G0W0 with the Bethe-Salpeter equation (from r2SCAN) predicts that AuTaO₄ (C2/c) has an energy of the lowest direct exciton by G0W0 and the Bethe-Salpeter equation of 2.38 eV and a binding energy of the lowest singlet exciton on G0W0's levels of 0.70 eV.